{"compound": "tetragonal MnGeOSe", "space_group": "P4/nmm", "method": "r²SCAN+rVV10", "net magnetic moment [μB per formula unit]": 0.00}
{"compound": "monoclinic Na₂NpVO₆", "space_group": "C2/m", "method": "r2SCAN meta-GGA", "magnetic moment per formula unit [μB]": 0.00}